First-principles data

[r2SCAN] Zn₁₅PdTe₁₅ in Pmm2: magnetic moment = 0.00 μB/formula unit
[r2SCAN] LSAO (SrLaAlO₄) in I4mm: total spin moment per formula unit = 0.00 μB
[r2SCAN+D4] Ge4SiS6 in Cc: total magnetic moment per formula unit = 0.00 μB
[r2SCAN] TiSi₂N₄ in P6₃/mmc: net magnetic moment = 0.00 μB per formula unit
[r2SCAN+rVV10] B2 FeCo in Pm3̄m: magnetic moment per formula unit = 4.81 μB
[r2SCAN] BaPt2O5 in P-6m2: total magnetic moment = 0.00 μB/formula unit
[r2SCAN] Be₂ScF₇ in Immm: total spin moment = 0.00 μB per formula unit
[r2SCAN] CeTh2O4Se2 in I4/mmm: total spin moment per formula unit = 0.00 μB